Computed values

Sn2GeSi (I-42d), at 600 K by r2SCAN -> lattice thermal conductivity 25 W m-1 K-1, phonon thermal conductivity of the isotopically pure crystal 26 W m-1 K-1, lattice thermal conductivity including grain-boundary scattering (100 nm grains) 5.9 W m-1 K-1, lattice thermal diffusivity 17 mm²/s, C_V 1.45 MJ/(m³ K), anharmonic phonon line width in % of frequency (heat-capacity-weighted average) 1.0
IrO₆ScY (P-31c), at 300 K by r2SCAN -> κ_ph ∥ a 7.5 W m-1 K-1, b-direction phonon thermal conductivity k_ph 7.5 W m-1 K-1, κ_lat (c axis) 5.7 W m-1 K-1
ZrGe2 (Cmcm), at 600 K by r2SCAN (remark: metallic, and in good metals electrons carry most of the heat; by r2SCAN, their part is 27 W/(m K) at 300 K; the lattice part leaves out scattering by electrons, so may be too high) -> lattice thermal conductivity 6.9 W m-1 K-1, phonon thermal conductivity of the isotopically pure crystal 7.3 W m-1 K-1, lattice thermal conductivity including grain-boundary scattering (100 nm grains) 5.6 W m-1 K-1, lattice thermal diffusivity 3.1 mm²/s, C_V 2.24 MJ/(m³ K), anharmonic phonon line width in % of frequency (heat-capacity-weighted average) 1.4
CaO₆Sr₂W (P2₁/c), at 300 K by r2SCAN -> lattice thermal conductivity 2.7 W m-1 K-1, phonon thermal conductivity of the isotopically pure crystal 2.7 W m-1 K-1, lattice thermal conductivity including grain-boundary scattering (100 nm grains) 2.1 W m-1 K-1, lattice thermal diffusivity 1.1 mm²/s, C_V 2.40 MJ/(m³ K), anharmonic phonon line width in % of frequency (heat-capacity-weighted average) 3.4
CaGeO₆W (P-31c), at 300 K by r2SCAN -> κ_ph ∥ a 6.1 W m-1 K-1, b-direction phonon thermal conductivity k_ph 6.1 W m-1 K-1, κ_lat (c axis) 3.0 W m-1 K-1
Ca2SnS4 (Cmmm), at 600 K by r²SCAN+rVV10 -> κ_ph ∥ a 2.6 W m-1 K-1, b-direction phonon thermal conductivity k_ph 2.4 W m-1 K-1, κ_lat (c axis) 4.4 W m-1 K-1
CoGeO₆Y₂ (P2₁/c), at 600 K by r²SCAN+U -> κ_ph ∥ a 3.3 W m-1 K-1, b-direction phonon thermal conductivity k_ph 3.4 W m-1 K-1, κ_lat (c axis) 3.4 W m-1 K-1
GePtSe₄ (C2/m), at 600 K by r²SCAN+rVV10 -> κ_ph ∥ a 1.2 W m-1 K-1, b-direction phonon thermal conductivity k_ph 10 W m-1 K-1, κ_lat (c axis) 10 W m-1 K-1
Cl₆Cs₂LiRu (P-3m1), at 300 K by r²SCAN+rVV10 -> κ_ph ∥ a 0.84 W m-1 K-1, b-direction phonon thermal conductivity k_ph 0.84 W m-1 K-1, κ_lat (c axis) 1.3 W m-1 K-1
FeO₂₀Ru₄Sr₁₀ (I4/m), at 300 K by r²SCAN+U -> lattice thermal conductivity 3.3 W m-1 K-1, phonon thermal conductivity of the isotopically pure crystal 3.3 W m-1 K-1, lattice thermal conductivity including grain-boundary scattering (100 nm grains) 2.6 W m-1 K-1, lattice thermal diffusivity 1.3 mm²/s, C_V 2.52 MJ/(m³ K), anharmonic phonon line width in % of frequency (heat-capacity-weighted average) 3.7
O₆PbRaSi₂ (Cmcm), at 300 K by r2SCAN -> b-direction phonon thermal conductivity k_ph 0.92 W m-1 K-1
AlCo₂O₄ (Imma), at 600 K by r²SCAN+U -> κ_ph ∥ a 18 W m-1 K-1, b-direction phonon thermal conductivity k_ph 18 W m-1 K-1, κ_lat (c axis) 17 W m-1 K-1